LiCrCl4 in Imma, orthorhombic by r2SCAN+U → √⟨u_a²⟩ of Cl at 298 K 0.115 Å, rms displacement u_rms of Cl along [010] at T = 298 K 0.131 Å, √⟨u_c²⟩ of Cl at 298 K 0.130 Å
C6H10INO2 in P-1, triclinic by r2SCAN+rVV10 → average Bader charge of C 0.47 e, average Bader charge of H 0.10 e, average Bader charge of O -1.20 e, average Bader charge of N -1.31 e, average Bader charge of I -0.05 e
CsHgAl2Cl8 in R-3 by hybrid DFT (HSE06) → calculated lowest direct bandgap 3.63 eV, calculated band gap including spin-orbit coupling 1.17 eV
layered perovskite Ca3Ti2O7, point defect Li_Ca, site 8b at 0.19 0.24 0.08, in the growth that favours it most by r2SCAN with HSE06 band edges → formation energy at the VBM for charge state +1 0.90 eV, formation energy at the VBM for charge state -1 2.88 eV
AlGeS in R-3m, rhombohedral, holes by HSE06 with spin–orbit coupling → absolute Seebeck coefficient S(T = 900 K) at doping level N = 1e+18 cm⁻³ 274 μV/K, absolute Seebeck coefficient S(T = 900 K) at doping level N = 1e+19 cm⁻³ 341 μV/K, absolute Seebeck coefficient S(T = 900 K) at doping level N = 1e+20 cm⁻³ 175 μV/K
Ni12Pt3Cu in P4/mmm, tetragonal by DFT (r2SCAN) → Ni 3d PDOS at E_F (states/eV/Ni atom) 1.21, Pt 5d PDOS at E_F (states/eV/Pt atom) 0.51, Cu 3d PDOS at E_F (states/eV/Cu atom) 0.26
NaIrF6 in R-3, rhombohedral, +3% uniaxial strain along [1-100] by optB88-vdW → magnetization M 0.25 μB per atom
TaSiAs in P4/nmm, tetragonal by DFT (r2SCAN) → bulk modulus B_0 169 GPa
amorphous Nd2Ti2O7/single-layer WSe2 interface by dielectric-dependent PBE0 (remark: a learned potential made the glass; this method failed its lab check; 4f levels left out) → calculated insulator band gap 5.199 eV
Ca(OH)Br in C2/m by r2SCAN+rVV10 → electron effective mass along the b axis 0.35 m₀, effective mass of electrons at an angle of 19° to the normal of the (100) plane 0.38 m₀, electron m* at 19° relative to the c axis 0.40 m₀
Fr2GeTe3O12 in R-3m, rhombohedral by DFT (r2SCAN) → volume 14.3 Å^3/atom
MgB2C2 in Cmce, orthorhombic by r2SCAN with spin–orbit coupling (remark: The undoped crystal's own electrons and holes change the coefficient by 10 μV/K or more up to 10¹⁸ per cm³ at 900 K, and the second set's often at heavier doping and lower temperature too. Those values hang on the gap, and on giving electrons and holes the same relaxation time. r2SCAN usually makes a gap too narrow. HSE06 gives these bands a gap of 1.85 eV) → undoped Seebeck coefficient at 600 K -37 μV/K, undoped Seebeck coefficient at 900 K -5 μV/K
trigonal HfS2(0001)/tetragonal AgAlS2(101), coincidence cell 2 by r2SCAN+rVV10 → W_sep 0.255 J m⁻², shortest nearest-neighbour distance across the interface 2.59 Å, interface dipole potential step ΔV -0.480 eV
C16H8O10Sc2 in I4122, tetragonal by r2SCAN+rVV10 → 11 component of the elastic stiffness tensor in Voigt notation 40.7 GPa, 12 component of the elastic stiffness tensor in Voigt notation 39.3 GPa, 13 component of the elastic stiffness tensor in Voigt notation 22.1 GPa, 33 component of the elastic stiffness tensor in Voigt notation 103 GPa, 44 component of the elastic stiffness tensor in Voigt notation 17.6 GPa, 66 component of the elastic stiffness tensor in Voigt notation 15.0 GPa
Cu(111) on matlockite-type LaOCl(001) by r2SCAN+rVV10 with HSE06 band edges → Schottky barrier Φ_n 1.78 eV
CaMg3Au4 in P4/mmm, tetragonal by DFT (r2SCAN) → electronic density of states N(E_F) with SO coupling 0.30 per eV per atom